Compound  Space group  Functional  Result
ordered Ba₀.₂Ca₀.₈Se  R3̄m, #166  r2SCAN+rVV10  cell volume (hexagonal axes) 830.1 Å³; number of atoms in the cell 30
bismuthinite (Bi2S3)  Pnma  rVV10  cell volume (Z = 4) 520.6 Å³; volume per atom 26.03 Å³